Mg6ZnFeO8 [P4/mmm]
functional: r²SCAN+U
mean Bader atomic volume of magnesium: 4.5 Å³
mean Bader atomic volume of zinc: 8.4 Å³
mean Bader atomic volume of iron: 8.9 Å³
mean Bader atomic volume of oxygen: 13.4 Å³

monoclinic intermetallic Pt$_{2}$AuCu$_{2}$Pd$_{3}$ [C2/m, No. 12], +3.6% uniaxial strain along [010]
functional: DFT (PBEsol)
calculated E$_{gap}$: 0.00 eV